## indium gallium antimonide (InGa<sub>2</sub>Sb<sub>3</sub>) [I-4m2]
BLYP results
cell volume: 417.6 Å³
number of atoms in the cell: 12

## CeB6 [Pm-3m]
GGA-PBE results
cell volume (7 atoms): 69.79 Å³

## LuZnSbO [P4/nmm]
r2SCAN meta-GGA results
cell volume (Z = 2): 151.4 Å³

## Zn-Zr-Ni compound ZnZrNi<sub>2</sub> [P4/mmm]
SevenNet-l3i5 (machine-learned potential) results
cell volume: 57.71 Å³
number of atoms in the cell: 4
volume per atom: 14.43 Å³

## magnesium beryllium cadmium telluride (MgBe<sub>4</sub>CdTe<sub>6</sub>) [P3]
GGA-PBEsol results
cell volume: 307.1 Å³
number of atoms in the cell: 12
volume per atom: 25.59 Å³

## monoclinic RbPCl6 [C2/m]
vdW-DF2 results
remark: doubtful: it relaxed to a cell whose proportions differ from the given one's by over 8%
cell volume (16 atoms): 460.2 Å³
volume per atom: 28.76 Å³

## HgSc2Se4 [P-1]
r²SCAN+rVV10 results
cell volume: 176.3 Å³
number of formula units Z: 1
volume per atom: 25.19 Å³

## silica [I4<sub>1</sub>/amd]
GGA-PBE results
cell volume: 105.3 Å³
number of atoms in the cell: 12

## SrZr2O5 [P21/c]
r2SCAN meta-GGA results
cell volume (Z = 4): 378.2 Å³

## ScHfIrPtSb<sub>2</sub> [R3m]
r2SCAN meta-GGA results
cell volume (hexagonal axes): 379.4 Å³
number of formula units Z: 3

## Zr-In-Zn compound ZrInZn<sub>2</sub> [I-4m2]
rev-vdW-DF2 results
cell volume: 151.9 Å³
number of formula units Z: 2

## Mn-Zn compound MnZn [Pm-3m]
CHGNet 0.3.0 (machine-learned potential) results
remark: not the ground state
cell volume: 27.94 Å³
number of atoms in the cell: 2